Pt3Zn5Sn2 [P63/mmc]; DFT-r2SCAN; E_form: -0.5 eV per atom
YZnGa₃ [C2]; DFT-r2SCAN; free-carrier plasma energy without interband screening: 3.61 eV; lowest bare plasma energy over all polarisations: 3.31 eV; lowest plasmon frequency: 14.03 eV; localized surface plasmon resonance quality factor −ε1/ε2 at 633 nm: 0.08; total solar absorptance of an opaque surface: 38 %; visible light transmission (VLT) through a 10 nm film: 16 %
PbFe₂O(BO₃)₂ [R32]; r2SCAN+U shifted to the HSE06 gap; zero-frequency electronic refractive index: 1.80; high-frequency relative permittivity: 3.26; refractive index at 589 nm: 1.85; optical anisotropy Δn in the long-wavelength limit: 0.075; Δn at 589 nm: 0.093; Abbe's number: 22
Ta6MoCr [I4/mmm]; DFT-r2SCAN; width of the energy range where the principal components of Re ε differ in sign: 0.00 eV; average imaginary part of the interband relative permittivity (800–2500 nm): 28
Ca₂Pt₃Al [R-3m]; DFT-r2SCAN; imaginary part of the dielectric constant due to interband transitions at 3 eV: 8.2; imaginary part of the dielectric constant due to interband transitions at 5 eV: 4.7
RbLaSe₂ [P-3m1]; DFT-HSE06; calculated minimum direct band gap: 3.502 eV
Pt2CoAl4 [P4/mmm]; HISS; bulk modulus B0: 161 GPa
KAg₂BiCl₆ [R3]; r2SCAN+rVV10; E_form: -1.2 eV per atom